First-principles data

Within r2SCAN+rVV10, Ta4AlC3 (P63/mmc) is found to have a unit cell volume (Z = 2) of 202.2 Å³.
Within rigid-ion Morse (force field), rutile tin dioxide is found to have a volume of the unit cell of 71.80 Å³ and a number of formula units Z of 2.
ordered In₀.₆₂₅Al₀.₃₇₅As (R3m) was studied in DFT-r2SCAN, where its cell volume (hexagonal axes) equals 1262 Å³ and its number of atoms in the cell equals 48.
KBOC (R3m) was studied in r2SCAN0, where its conventional cell volume (hexagonal axes) equals 768.0 Å³ and its number of formula units Z equals 3.
MgCuPCl (P4/mmm) was studied in DFT-PBE, where its unit cell volume (4 atoms) equals 71.01 Å³ and its volume per atom equals 17.75 Å³.
ZrSc₃N (R3m) was studied in DFT-r2SCAN, where its cell volume (hexagonal axes, 225 atoms) equals 4280 Å³ and its volume per atom equals 19.02 Å³.
Within SCAN+rVV10, AgSbS (C2/m) is found to have a cell volume (12 atoms) of 283.5 Å³.
Within rev-vdW-DF2, InPt₂Sr₂ (Immm) is found to have a unit cell volume of 254.1 Å³ and a number of atoms in the cell of 10.